* monoclinic Sr2NiSi2 (C2/m): r2SCAN interband ε2 (0.5 eV) 33, interband ε2 (0.75 eV) 17, interband ε2 (1 eV) 13, interband ε2 (1.25 eV) 11, interband ε2 (1.5 eV) 11, interband ε2 (2 eV) 10
* orthorhombic Ba2Mn2O5 (Cmcm): r2SCAN+U net magnetic moment 0.00 μB per atom
* HfRuPdGa (I-4m2): PBEsol resistivity at 300 K 14.7 μΩ cm
* tetragonal FePd9Sn2 (P4/mmm), Pd_Sn^{0}, 24-atom cell, μi = μi(pure element): MACE-MPA-0 (machine-learned potential) formation energy 1.91 eV
* a-Hf0.39La0.35Zr0.26O0.856N0.646: r2SCAN+rVV10 (remark: a learned potential made the glass) density 7.323 g/cm³, Young's modulus 112.618 GPa, mean coordination of the cations 5.884, mean bond length 2.273 Å, formation energy -2.796 eV/atom
* CrV2O7 (Pa-3): r2SCAN+U energy above hull 62 meV/atom, density 2.97 g/cm³
* CdCl2-type CdBr2: r2SCAN+rVV10 density 5.24 g/cm³, cohesive energy 2.48 eV/atom [observed: density = 5192 kg/m³, or 5.192 g/cm³ (298 K), cohesive energy = 2.27 eV per atom]
* hexagonal BaY2Si6 (P6/mmm): r2SCAN field gradient Vzz (Ba) 6.15 ×10²¹ V/m², field gradient's asymmetry (Ba) 0.00, quadrupole coupling size (Ba) 35.1 MHz, highest NQR line (Ba) 17.5 MHz, field gradient Vzz (Y) -1.65 ×10²¹ V/m², field gradient's asymmetry (Y) 0.00
* tetragonal Zr2Pd9Bi (P4/mmm): r2SCAN interband ε2 (0.5 eV) 31, interband ε2 (0.75 eV) 38, interband ε2 (1 eV) 27, interband ε2 (1.25 eV) 35, interband ε2 (1.5 eV) 34, interband ε2 (2 eV) 29
* tetragonal CdCoOS (P4/nmm): CHGNet 0.3.0 (machine-learned potential) bulk modulus 43 GPa
* BaAl2Si2 (Pnma), (100) surface, ending in half a plane of Ba over Si: r2SCAN tensile surface stress averaged over directions 0.6 N/m
* trigonal PmCrWO6 (P-31c): r2SCAN+U nearest neighbours (W–O) 1.92 Å, nearest neighbours (Cr–O) 1.98 Å, nearest neighbours (Pm–O) 2.38 Å
* tetragonal Zr2CO (P4mm): SevenNet-l3i5 (machine-learned potential) bulk modulus 217 GPa
* (0001)-oriented hexagonal La2In surface (P-6m2), terminated by half a plane of La over LaIn: r2SCAN work function 2.75 eV
* rhombohedral Bi2Se3 (R-3m), Hf_Bi, 1 in every 14 substituted: r2SCAN+rVV10 lattice constant a 4.165 Å, lattice constant c 28.82 Å, mean distance from the doped site to its 6 nearest neighbours 2.706 Å, change in volume per atom -0.599 %
* beta-Si3N4 (P6_3/m), Ce_Si: HSE06 transition level above valence band (+1/0) 0.15 eV, transition level below conduction band (+1/0) 5.62 eV, transition level above valence band (0/-1) 3.05 eV, transition level below conduction band (0/-1) 2.72 eV
* orthorhombic ScIr2Ga3 (Cmcm): r2SCAN permittivity at 633 nm (ε1) -2.8, permittivity at 633 nm (ε2) 21
* BaIr2In9 (P6/mmm), 193Ir Mössbauer spectrum: r2SCAN isomer shift against Ir metal (Ir) -0.53 mm/s
* tetragonal CaLaN (P4/nmm): r2SCAN+rVV10 colour CIELAB (L*) 57, colour CIELAB (a*) 19, colour CIELAB (b*) 8, colour CIELAB (C*) 21
* CsAgH2I4 (I222): r2SCAN+rVV10 hole mass (along a) 0.72 m_e, hole mass (along b) 1.7 m_e, hole mass (along c) 9.7 m_e
* a-Ta28.57O71.43, Te_Ta, site-averaged: HSE06 (remark: this method missed its lab check; a learned potential made the glass) vertical level above valence band (charge +1 to 0) 4.61 eV, vertical level below conduction band (charge +1 to 0) 0.28 eV, vertical level above valence band (charge 0 to +1) 1.28 eV, vertical level below conduction band (charge 0 to +1) 3.60 eV, vertical level above valence band (charge 0 to -1) 3.44 eV, vertical level below conduction band (charge 0 to -1) 1.45 eV
* monoclinic BaGa4O7 (C2/c): r2SCAN electronic permittivity 3.15, ionic permittivity 6.03, refractive index 1.78, birefringence 0.040, reflectance below the gap 0.078, electronic polarisability 17.9 Å³ per formula unit
* UB12H12 (P31c): r2SCAN elastic constant (C11) 51.2 GPa, elastic constant (C12) 19.8 GPa, elastic constant (C13) 10.0 GPa, elastic constant (C33) 60.8 GPa, elastic constant (C44) 18.9 GPa, elastic constant (C15) -1.8 GPa
* monoclinic YGeF7 (P2_1), positive charge carriers (holes): HSE06+SOC (remark: The holes are so heavy that they may hop rather than move in bands, which the calculation assumes) Seebeck coefficient at 600 K (doping 1e+18 per cm³) 819 μV/K, Seebeck coefficient at 600 K (doping 1e+19 per cm³) 621 μV/K, Seebeck coefficient at 600 K (doping 1e+20 per cm³) 422 μV/K, Seebeck coefficient at 600 K (doping 1e+21 per cm³) 223 μV/K
* orthorhombic ScHf3N5 (Cmcm): r2SCAN+rVV10 calculated band gap 0.08 eV
* triclinic CsH3P2O7·H2O (P-1): r2SCAN distance to the next valence band 0.00 eV
* Na3PaNp2Te6 (C2/m): r2SCAN+rVV10 states at the Fermi level per eV per atom of its element (Pa 6d) 0.44, states at the Fermi level per eV per atom of its element (Pa 5f) 2.64, states at the Fermi level per eV per atom of its element (Np 6d) 0.58, states at the Fermi level per eV per atom of its element (Np 5f) 0.31, states at the Fermi level per eV per atom of its element (Te 5s) 0.004, states at the Fermi level per eV per atom of its element (Te 5p) 0.048
* (111)-oriented orthorhombic YSc2S4 surface (Cmmm): r2SCAN work function 3.85 eV
* tetragonal Al7PSb6 (I-4m2), +1.5% strain along [100], no Poisson relaxation: HSE06 calculated smallest direct gap 1.364 eV, energy relative to the unstrained cell 2.093 meV/atom, uniaxial stress, positive in tension 1.623 GPa
* rhombohedral LaScMg2Ag4 (R-3m): r2SCAN field gradient Vzz (La) -2.87 ×10²¹ V/m², field gradient's asymmetry (La) 0.00, quadrupole coupling size (La) 14.3 MHz, highest NQR line (La) 3.07 MHz, field gradient Vzz (Sc) -0.58 ×10²¹ V/m², field gradient's asymmetry (Sc) 0.00
* orthorhombic Sc2Ag (Pnma): r2SCAN electrons per atom (filled shells, Sc 3d) 1.9, band centre from the Fermi level (filled shells, Sc 3d) -1.14 eV, electrons per atom (filled shells, Ag 4d) 9.7, band centre from the Fermi level (filled shells, Ag 4d) -5.42 eV
* monoclinic Ca(BF4)2 (C2/m): r2SCAN electron Frohlich coupling 3.85, electron polaron binding 268 meV, electron polaron mass 1.8 m_e, mean longitudinal polar phonon 66 meV